Simulation summary

DFT-LDA gives rock-salt MgS (space group Fm-3m) an average high-frequency dielectric constant of 5.597, an average linear thermal expansion coefficient at 300 K of 14.29 ppm/K, a mode-averaged Grüneisen parameter at T = 300 K of 1.621, a heat capacity C_p at 300 K of 45.72 J/(mol K), an entropy at 298.15 K of 49.48 J/(mol K) and a n_∞ (orientational average) of 2.366. When MgS (Fm-3m) is measured, the electronic permittivity is 5.1 (rock salt), the linear thermal expansion coefficient is 14.6 10⁻⁶/K (cubic), the heat capacity is 46 J/(mol K) (298 K), the standard entropy is 12.03 cal/(mol K) (298 K) and the refractive index is 2.271 (at 589 nm, 298 K).
DFT (PBEsol) gives Li8TeS3 (space group Pm-3m) an average high-frequency dielectric constant of 4.299, an average linear thermal expansion coefficient at 300 K of 24.38 ppm/K, a mode-averaged Grüneisen parameter at T = 300 K of 1.292, a heat capacity C_p at 300 K of 263.5 J/(mol K), an entropy at 298.15 K of 272.4 J/(mol K) and a n_∞ (orientational average) of 2.073.
DFT (PBEsol) gives RbCs3F4 (space group Pm-3m) an average high-frequency dielectric constant of 2.351, an average linear thermal expansion coefficient at 300 K of 36.88 ppm/K, a mode-averaged Grüneisen parameter at T = 300 K of 1.858, a heat capacity C_p at 300 K of 206.08 J/(mol K), an entropy at 298.15 K of 364.64 J/(mol K) and a n_∞ (orientational average) of 1.533.
DFT (PBEsol) predicts that Y2AsPO8 (space group I-4m2) has an average high-frequency dielectric constant of 3.485, an average linear thermal expansion coefficient at 300 K of 4.367 ppm/K, an α_⊥c(300 K) of 3.848 ppm/K, a CTE ∥ c at 300 K of 5.407 ppm/K, a mode-averaged Grüneisen parameter at T = 300 K of 0.764 and a heat capacity C_p at 300 K of 212.4 J/(mol K).
DFT (PBEsol) gives Na3K5S4 (space group P-43m) an average high-frequency dielectric constant of 3.349, an average linear thermal expansion coefficient at 300 K of 29.97 ppm/K, a mode-averaged Grüneisen parameter at T = 300 K of 1.513, a heat capacity C_p at 300 K of 299.3 J/(mol K), an entropy at 298.15 K of 456.2 J/(mol K) and a n_∞ (orientational average) of 1.830.
DFT (PBEsol) gives B4PN3 (space group Cm) an average high-frequency dielectric constant of 6.773, an average linear thermal expansion coefficient at 300 K of 2.784 ppm/K, a mode-averaged Grüneisen parameter at T = 300 K of 0.930, a heat capacity C_p at 300 K of 89.68 J/(mol K), an entropy at 298.15 K of 47.088 J/(mol K) and a n_∞ (orientational average) of 2.603.
DFT-LDA gives rock-salt BaS (space group Fm-3m) (at 0.5 GPa) an average high-frequency dielectric constant of 5.184, an average linear thermal expansion coefficient at 300 K of 10.98 ppm/K, a mode-averaged Grüneisen parameter at T = 300 K of 1.358, a heat capacity C_p at 300 K of 48.52 J/(mol K), an entropy at 298.15 K of 76.62 J/(mol K) and a n_∞ (orientational average) of 2.277. Experimentally, BaS (Fm-3m) at ambient pressure has a heat capacity of 49.37 J/(mol K) (298 K), a standard entropy of 18.7 cal/(mol K) (298.15 K, low-temperature calorimetry) and a refractive index of 2.16 (at 590 nm). Experimentally, BaS (cubic, Fm-3m) at ambient pressure has a linear thermal expansion coefficient of 12 10⁻⁶/K (298 to 1273 K). Experimentally, BaS (rock-salt, Fm-3m) at ambient pressure has an electronic permittivity of 4.64.
DFT (PBEsol) gives Sr3BaF8 (space group Pm-3m) an average high-frequency dielectric constant of 2.321, an average linear thermal expansion coefficient at 300 K of 18.21 ppm/K, a mode-averaged Grüneisen parameter at T = 300 K of 1.703, a heat capacity C_p at 300 K of 281.6 J/(mol K), an entropy at 298.15 K of 343.3 J/(mol K) and a n_∞ (orientational average) of 1.523.